HfTaPb5Te in P4/nmm; PBEsol; magnetic moment: 0.00 μB/atom